Simulation summary

* Ca2RhIr3P4 (P-4m2): r2SCAN unscreened free-carrier plasma energy ħω_p 3.81 eV, smallest principal value of unscreened ħω_p 1.81 eV, lowest plasmon energy ħω_pl 20.01 eV, plasmonic quality factor −ε_1/ε_2 at 633 nm 0.31, total solar absorptance of an opaque surface 44 %, luminous transmittance of a 10 nm thick film 36 %
* Ti5GeSb2 (I4/mcm): r2SCAN frequency-pressure slope of the highest phonon mode 3.9 cm-1/GPa, mode gamma of the highest-energy phonon 1.47, minimum mode Grüneisen parameter for frequencies at or above 50 cm-1 0.9, bulk modulus B 128 GPa
* YAgTe2 (P-3m1): PBEsol mean atomic volume 27 A^3/atom
* SrMnAl4 (Pmma): r2SCAN absolute value of the nuclear quadrupole coupling constant of manganese 18.2 MHz, highest zero-field quadrupole resonance frequency of the Mn nuclei 4.87 MHz